compound, symmetry, system, method, remark, result
monoclinic HfO2, P21/c, In on Hf's site next to Sr on Hf's site, DFT (r2SCAN), -, E(d = 4.54 Å) − E(nearest pair) for q = -3 (lowest found) -0.07 eV
4H-SiC, "P63mc, #186", Be atom occupying a Si lattice site complexed with a Cl atom occupying a C lattice site, DFT (r2SCAN), -, E(d = 3.61 Å) − E(nearest pair) for q = +1 (lowest found) 2.13 eV
rutile SnO2, P42/mnm, N on O's site next to Nb on Sn's site, DFT (r2SCAN), -, E(d = 3.61 Å) − E(nearest pair) for q = 0 (lowest found) 0.58 eV; E(d = 3.81 Å) − E(nearest pair) for q = 0 (lowest found) 0.46 eV; E(d = 4.26 Å) − E(nearest pair) for q = 0 (lowest found) 0.60 eV; E(d = 4.67 Å) − E(nearest pair) for q = 0 (lowest found) 0.53 eV; E(d = 4.83 Å) − E(nearest pair) for q = 0 (lowest found) 0.60 eV
molybdenite (MoS2), "P63/mmc, #194", C atom occupying a S lattice site complexed with a Re atom occupying a Mo lattice site, DFT (r2SCAN), -, E(d = 3.98 Å) − E(nearest pair) for q = -1 (lowest found) 0.36 eV; E(d = 4.61 Å) − E(nearest pair) for q = -1 (lowest found) 0.78 eV; E(d = 5.08 Å) − E(nearest pair) for q = -1 (lowest found) 0.36 eV
InGaZnO4, P2/m, "Al on Ga's site next to F on O's site, an ordered alloy", DFT (r2SCAN), -, E(d = 3.83 Å) − E(nearest pair) for q = +1 (lowest found) 0.09 eV; E(d = 4.61 Å) − E(nearest pair) for q = +1 (lowest found) 0.07 eV; E(d = 4.78 Å) − E(nearest pair) for q = +1 (lowest found) 0.09 eV
alpha-Al2O3, R-3c, Cl on O's site next to Zr on Al's site, DFT (r2SCAN), -, E(d = 3.22 Å) − E(nearest pair) for q = +2 (lowest found) -0.13 eV; E(d = 3.43 Å) − E(nearest pair) for q = +2 (lowest found) -0.12 eV; E(d = 3.56 Å) − E(nearest pair) for q = +2 (lowest found) 0.01 eV; E(d = 3.86 Å) − E(nearest pair) for q = +2 (lowest found) 0.01 eV; E(d = 4.16 Å) − E(nearest pair) for q = +2 (lowest found) 0.05 eV; E(d = 4.33 Å) − E(nearest pair) for q = +2 (lowest found) 0.05 eV
rutile GeO2, -, Al atom occupying a Ge lattice site complexed with a vacant O site, DFT (r2SCAN), -, E(d = 3.35 Å) − E(nearest pair) for q = +1 (lowest found) 0.28 eV; E(d = 3.45 Å) − E(nearest pair) for q = +1 (lowest found) 0.22 eV; E(d = 3.93 Å) − E(nearest pair) for q = +1 (lowest found) 0.34 eV; E(d = 4.33 Å) − E(nearest pair) for q = +1 (lowest found) 0.18 eV; E(d = 4.41 Å) − E(nearest pair) for q = +1 (lowest found) 0.31 eV
rhombohedral AlLaO3, -, Ca atom occupying a La lattice site complexed with a vacant La site, DFT (r2SCAN), Ca_La–v_La(-4) may not be converged, E(d = 5.36 Å) − E(nearest pair) for q = -4 (lowest found) -0.13 eV; E(d = 5.37 Å) − E(nearest pair) for q = -4 (lowest found) -0.14 eV